Formula & Symmetry & System & Method & Remark & Specific surface energy [J/m^2] \\
\hline
Li3VSe4 & I-42m & (001) surface & r²SCAN & may be polar & 0.83 \\
ordered Mg$_{0.25}$Hg$_{0.25}$Cd$_{0.5}$Se & I$\bar{4}$2m, No. 121 & (101) slab & r²SCAN & - & 0.48 \\
Sc$_2$Pd$_3$PtGa$_2$ & Pmc2$_1$, No. 26 & (001) slab, another cut & r²SCAN & - & 1.44 \\
LaScGe & I4/mmm, No. 139 & (103) slab, outermost layer half a plane of Sc, subsurface Ge & r²SCAN & - & 1.21 \\
LaAg4Ga2 & Cmmm & (010) surface & r²SCAN & - & 0.96 \\
CdGeN$_2$ & I$\bar{4}$2d, No. 122 & (101) slab & r²SCAN & may be polar & 2.06 \\
CrN$_2$ & P6$_3$/mmc, No. 194 & (10$\bar{1}$3) slab, no spin & r²SCAN & - & 2.68 \\
Pt$_2$Ge$_3$ & Pnma, No. 62 & (310) slab & r²SCAN & - & 1.12 \\